Computed values

Formula; Space group; Functional; Result
MgCd5Te6; P3m1, trigonal; r2SCAN meta-GGA; "unit cell volume (Z = 1) 421.2 Å³; volume per atom 35.10 Å³"
γ-LiFeO2; I41/amd, tetragonal; r2SCAN+U; "unit cell volume 143.2 Å³; number of formula units Z 4"
Mg3Y6Al2In; Immm, orthorhombic; MS0; "unit cell volume 608.0 Å³; number of formula units Z 2"
SrMg2P2O8; P-3; MACE-MPA-0 (machine-learned potential); "unit cell volume 192.1 Å³; number of formula units Z 1; volume per atom 14.78 Å³"
ScB7N8; Amm2, orthorhombic; GFN1-xTB (tight binding); "unit cell volume 277.4 Å³; number of atoms in the cell 32; volume per atom 8.670 Å³"
HfTiO4; I-4m2, tetragonal; DFT (PBE); "unit cell volume 155.2 Å³; number of atoms in the cell 12"
V6ReMn; Cmmm, orthorhombic; DFT (PBEsol); unit cell volume (16 atoms) 203.4 Å³
CrSe; P42/mmc, tetragonal; r2SCAN+rVV10; "unit cell volume 93.92 Å³; number of formula units Z 2"
CsCl2; C2/m, monoclinic; PBEsol+D3(BJ); unit cell volume (12 atoms) 411.0 Å³
AcLuSe3; Cmcm, orthorhombic; HSE06 hybrid DFT; "unit cell volume 560.2 Å³; number of formula units Z 4"
AuVO3; R-3, rhombohedral; HSE06 hybrid DFT; "unit cell volume (hexagonal axes, 30 atoms) 368.8 Å³; volume per atom 12.29 Å³"
HgZn6O7; R3, rhombohedral; HSEsol; unit cell volume (hexagonal axes, 42 atoms) 512.0 Å³
ZrC; P6/mmm, hexagonal; r2SCAN meta-GGA; unit cell volume (6 atoms) 82.17 Å³
pyrochlore Y2Ti2O7; -; optB86b-vdW; unit cell volume (88 atoms) 1030 Å³
Hf4RuAlC2; P-6m2, hexagonal; MS1; "unit cell volume 125.4 Å³; number of atoms in the cell 8; volume per atom 15.68 Å³"
CuAlBr4; P-42c, tetragonal; r2SCAN+rVV10; "unit cell volume 333.6 Å³; number of formula units Z 2"
Ti2Nb; P6/mmm, hexagonal; r2SCAN meta-GGA; "unit cell volume 53.40 Å³; number of atoms in the cell 3"
BaMgF4; Cmc21, orthorhombic; HSE06 hybrid DFT; unit cell volume (24 atoms) 354.7 Å³
La(CO3)(OH); Imm2, orthorhombic; r2SCAN+rVV10; "unit cell volume 166.3 Å³; number of atoms in the cell 14"
AgBC4N4; P-43m; HSE06 hybrid DFT; "unit cell volume 193.4 Å³; number of formula units Z 1; volume per atom 19.34 Å³"
GdPd2Ga3; P6/mmm; SOGGA; unit cell volume (Z = 1) 101.7 Å³
Ti5TaC6; C2/m; r2SCAN meta-GGA; unit cell volume (24 atoms) 247.4 Å³
Al2ZnGeN4; I-4, tetragonal; DFT (PBEsol); unit cell volume (Z = 2) 173.7 Å³
Sb2OS2; Pnma, orthorhombic; r2SCAN+D4; "unit cell volume 468.8 Å³; number of atoms in the cell 20"